First-principles data

Calculations on Sc2Ir3Si (R-3m) with r²SCAN yield a real part of the dielectric function at 633 nm of -0.81 and an imaginary permittivity ε″ at 633 nm of 25.
With GGA-PBEsol, we obtain for Pb4 S3 Se1(010) (No. 11) (thickness t = 6.3 Å) a γ_surf of 0.53 J m⁻².
With r²SCAN, we obtain for Cr1 Pa1 S6 Sr2 (No. 14) (for T = 300 K) a 100 × F_cubic/F_harmonic at classical thermal displacements of 17, a 4ph percentage of the scattering rate of heat-carrying modes of 7 and a percentage contribution of tunneling to thermal conductivity of 8.
With r2SCAN+D3(BJ), we obtain for B2ClBr5 (Pm) (at 4 GPa) a lowest zone-center optical phonon frequency (negative if imaginary) of 54.58 cm⁻¹.
With r²SCAN, we obtain for Co1 Ir1 Ti2 Y1 (No. 107) a Vzz(Y) of 5.25 ×10²¹ V/m², an Y quadrupolar asymmetry parameter ηQ of 0.00, a Vzz(Ti) of 3.66 ×10²¹ V/m², a Ti quadrupolar asymmetry parameter ηQ of 0.03, a Ti NQCC (absolute value) of 21.8 MHz and a highest ν_NQR(Ti) of 4.68 MHz.
Calculations on Ca1 Mg2 S3 (No. 71) with PET-OMAD-S (machine-learned potential) yield a lowest zone-center optical phonon frequency (negative if imaginary) of 141.8 cm⁻¹, a mean phonon thermal conductivity κph at a temperature of 300 K of 6.454 W/mK and a mean κ_lat of the monoisotopic crystal at room temperature of 6.578 W/mK.
Calculations on Nb1 O8 Se2 Y1 (No. 14) with AMSET without the carriers' screening of phonons (r2SCAN's bands fitted to HSE06's, with spin-orbit coupling) yield an AMSET thermopower at n = 10¹⁹ cm⁻³ and T = 900 K of -554 μV K⁻¹, an inverse electron lifetime due to polar phonons in the impurity-free crystal at 900 K of 637.4 per ps and a Fröhlich scattering fraction for electrons in the impurity-free crystal at 900 K of 71 %.
Calculations on Ca1 O5 Sn1 V1 (No. 15) with r2SCAN+U shifted to the HSE06 gap yield a photon energy at which the direct absorption coefficient reaches 1 μm⁻¹ of 2.92 eV, a calculated energy difference ΔE (absorption onset minus band gap) of 0.08 eV, a photon energy at which the direct absorption coefficient reaches 10 μm⁻¹ of 3.74 eV, a direct contribution to the absorption coefficient at 589 nm of 0.00 per μm and an ideal solar cell efficiency η (thickness L = 0.5 μm, direct absorption) of 3.6 %.
Calculations on Ge1 Mn3 Ti2 (No. 194) with r²SCAN yield a plasma frequency ωp of 2.22 eV, a root-mean-square Fermi velocity of 2.16 ×10⁵ m/s, a resistivity–mean free path product (ρλ) of 23.0 ×10⁻¹⁶ Ω m², a minimum plasma frequency of 1.91 eV, a highest plasma frequency ωp in any direction of 2.73 eV and a product of bulk resistivity and mean free path (ρ0λ) along the optimal axis of 15.7 ×10⁻¹⁶ Ω m².
Calculations on a H monovacancy in C12H12CdCl2N2O2 (No. 2) (Wyckoff position 2i (0.08, 0.91, 0.7), chemical potentials set by the decomposition products) with r2SCAN+rVV10 with HSE06 band edges yield a formation energy at the VBM for charge state +1 of 0.27 eV, a formation energy at the VBM for charge state 0 of 2.36 eV and a formation energy at the VBM for charge state -1 of 5.07 eV.
With evGW0@r2SCAN, we obtain for Ag2 Ca1 Cl4 (No. 12) a calculated VBM–CBM gap of 4.78 eV.
Calculations on O3 V1 Zn1 (No. 63) with HSE06 yield an optical permittivity ε_opt of 3.46, a refractive index of 1.86, a birefringence of 0.090, a below-gap reflectance of 0.090 and a clamped-ion polarisability of 7.49 Å³ per formula unit.
Calculations on Ge1 La1 Si1 (No. 74) with r²SCAN (remark: metallic, and in good metals electrons carry most of the heat) yield a B/G of 3.03, a longitudinal wave velocity of 4.33 km s⁻¹, a vt of 2.07 km s⁻¹, a mean acoustic wave velocity of 2.33 km s⁻¹, a Debye temperature of 244 K and a minimum phonon thermal conductivity of 0.58 W/mK.
Calculations on Be1 Hg3 Se4(110) (No. 121) with r²SCAN yield a γ_surf of 0.25 J m⁻².
Calculations on Co3 O14 P4 (No. 14) with r2SCAN+U shifted to the HSE06 gap yield a calculated energy difference ΔE (absorption onset minus band gap) of 0.00 eV, a photon energy at which the direct absorption coefficient reaches 10 μm⁻¹ of 0.35 eV, a direct contribution to the absorption coefficient at 589 nm of 6.6 per μm and an ideal solar cell efficiency η (thickness L = 0.5 μm, direct absorption) of 5.4 %.
Calculations on Cu6 Ni1 Zn12 (No. 148) with r2SCAN+rVV10 yield a formation energy per atom of -0.11 eV per atom.
With r²SCAN, we obtain for B1 Ga1 Mn1 (No. 63) a shear modulus of elasticity of 78 GPa and a Young's modulus of elasticity of 191 GPa.
Calculations on Cs2NaFe(CN)6 (cesium sodium hexacyanoferrate(III)) (No. 14) with r²SCAN yield a shear modulus of elasticity of 7.7 GPa, a Young's modulus of elasticity of 20.6 GPa, a Poisson's ratio of 0.33, a mass density of 2.65 g/cm³, a bulk modulus of 20.6 GPa and a universal elastic anisotropy index of 1.1.
With r²SCAN, we obtain for Al1 In3 Y4 (No. 123) a Vzz(Al) of 0.08 ×10²¹ V/m², an Al quadrupolar asymmetry parameter ηQ of 0.00, an Al NQCC (absolute value) of 0.296 MHz and a highest ν_NQR(Al) of 0.089 MHz.
Calculations on Li3ScBr6 (C2) with r2SCAN+SOC yield a spin-orbit-induced spin splitting in the valence band of 0.00 meV, a spin-splitting parameter α of the valence band of 0.06 eV Å and a conduction-band spin splitting of 0.00 meV.
Calculations on Ni1 Pt1 (No. 8) with r²SCAN yield a bulk modulus K of 218 GPa.
With r²SCAN, we obtain for Bi1 Ga2 Sc5 (No. 140) a Bi NQCC (absolute value) of 58.7 MHz and a highest ν_NQR(Bi) of 9.79 MHz.
With r²SCAN, we obtain for Ca1 H4 Th1 (No. 123) an absorption cross section per particle volume (C_abs/V) for a small sphere immersed in water, 400 to 700 nm of 31 μm²/μm³ and an absorption cross section per particle volume (C_abs/V) for a small sphere immersed in water, 700 to 1350 nm of 22 μm²/μm³.
With r²SCAN, we obtain for Ag1 Cu5 Pd4 (No. 123) an electronic density of states at the Fermi level N(EF) of 0.26 per eV per atom.
As measured, NaCl (Fm-3m) has a C44 of 12.8 GPa (halite, single crystal, 298 K) and a C66 of 12.8 GPa (single crystal). Calculations on NaCl (sodium chloride) with RPBE yield a c33 of 36.8 GPa, a c44 of 12.1 GPa and a c66 of 12.1 GPa.
Calculations on CsCl-type MgRh with r²SCAN yield a shear modulus of elasticity of 66.2 GPa, a Young's modulus of elasticity of 170 GPa, a Poisson's ratio of 0.28, a mass density of 7.16 g/cm³, a bulk modulus of 129 GPa and a universal elastic anisotropy index of 0.24.
With r²SCAN, we obtain for Co1 Hf1 Pt1 Zn1 (No. 216) a Hf 5d partial density of states at the Fermi level per eV per Hf atom of 0.48, a Co 3d partial density of states at the Fermi level per eV per Co atom of 0.20, a Pt 5d partial density of states at the Fermi level per eV per Pt atom of 0.13 and a Zn 3d partial density of states at the Fermi level per eV per Zn atom of 0.009.
Calculations on Ca2 In1 O6 V1 (No. 14) with r²SCAN yield an ε(0) of 50.4.
Calculations on Al2 Pd8 Pt1 (No. 12) with r²SCAN yield a n(Pd 4d) per atom summed over filled states of 9.3, a centre of gravity of the occupied Pd 4d states with respect to the Fermi energy of -2.80 eV, a n(Pt 5d) per atom summed over filled states of 9.0, a centre of gravity of the occupied Pt 5d states with respect to the Fermi energy of -2.70 eV, a n(Al 3p) per atom summed over filled states of 2.0 and a centre of gravity of the occupied Al 3p states with respect to the Fermi energy of -4.01 eV.
Calculations on C4H8ClCuOS (P21/c) with r2SCAN+rVV10 yield a Vzz(Cu) of -2.04 ×10²¹ V/m², a Cu quadrupolar asymmetry parameter ηQ of 0.94, a Cu NQCC (absolute value) of 10.8 MHz, a highest ν_NQR(Cu) of 6.17 MHz, a Vzz(O) of -18.5 ×10²¹ V/m² and an O quadrupolar asymmetry parameter ηQ of 0.93.
Calculations on Al1 Ga1 P2 S8 (No. 16) with r2SCAN+rVV10 yield an energy above the convex hull of 38 meV atom⁻¹, a cohesive energy of 3.77 eV per atom and a mass density of 2.28 g/cm³.
With HSE06+SOC, we obtain for holes in Ca2SnS4 (Pnma) a thermoelectric power (TEP) at 600 K with doping of 1e+18 per cubic centimetre of 657 μV K⁻¹, a thermoelectric power (TEP) at 600 K with doping of 1e+19 per cubic centimetre of 460 μV K⁻¹, a thermoelectric power (TEP) at 600 K with doping of 1e+20 per cubic centimetre of 270 μV K⁻¹ and a thermoelectric power (TEP) at 600 K with doping of 1e+21 per cubic centimetre of 112 μV K⁻¹.